First-principles data

trigermanium tetranitride (Ge₃N₄), (0001)-oriented film, ~8 Å thick by HSEsol -> electron affinity 4.9 eV
Rb₂Cs₃I₅, (100)-oriented film, ≈8-Å-thick layer, film plane {211} in the underlying cubic frame, outermost Cs exchanged for K by sX-LDA -> electron affinity 2.4 eV
SnPbS₂(0 1 0) surface in C2/m, no. 12, film 4.1 angstroms in thickness by r²SCAN+SOC -> surface electron affinity 3.4 eV
Mg₂BaSe₃(0 0 1) surface in Immm, no. 71, terminated by Mg over Se, from the bulk band edges by HSE06 -> surface electron affinity 2.9 eV
CoSr₂F₆(1 0 2̄) surface in P2₁/c, no. 14, terminated by F over F and Sr, from the bulk band edges by r²SCAN+U -> surface electron affinity 2.6 eV
SrGe₂P₂ in R3̄m, no. 166, 2D sheet, 2 layers thick by rVV10 -> surface electron affinity 3.9 eV
GaAuS₂(112̄0) surface in R3̄m, no. 166, film 3.6 angstroms in thickness by r²SCAN+D3(BJ) -> surface electron affinity 3.6 eV
La3AsO3 in C2/m, (001) surface, ending in O over La, from the bulk band edges by HSE06 -> surface electron affinity 0.9 eV
NbVO5 in P21/m, (010) surface, 9.2 Å film by N12 -> surface electron affinity 5.1 eV
zinc tungsten oxide (ZnWO₄) in P2₁/c, no. 14, (1 1 1̄) slab, terminated by 2 O over O, from the bulk band edges by HSE06 -> surface electron affinity 5.7 eV
GaSe₂ in P1̄, no. 2, 2D sheet, 4 layers thick by r²SCAN+D3(BJ) -> surface electron affinity 4.1 eV
Dy2Be2GeO7 in P-421m, (101) surface, ending in Dy over O, from the bulk band edges by r2SCAN (remark: 4f levels left out) -> surface electron affinity 1.5 eV
BeNaAs(101̄0) surface in P6₃/mmc, no. 194, terminated by a half-occupied layer of Na over BeAs, from the bulk band edges by HSE06 -> surface electron affinity 1.0 eV
BeGeAsP(0 0 1) surface in I2₁2₁2₁, no. 24, terminated by a half-occupied layer of As over BeGe, from the bulk band edges by HSE06 -> surface electron affinity 4.3 eV
Th₂S₂SeH₂, 2D sheet by optB86b-vdW -> electron affinity 4.6 eV
digallium trisulfide (Ga₂S₃) in Imm2, no. 44, (1 1 0) slab, terminated by S over Ga, from the bulk band edges by HSE06 -> surface electron affinity 4.2 eV